Simulation summary

formula  space group  method  polarization contrast ratio of the wire grid at a wavelength of 365 nm [dB]  TM transmittance of the wire grid at 365 nm [%]
W$_{2}$Fe$_{3}$P  P6$_{3}$/mmc  Meep, on r2SCAN  38.8  64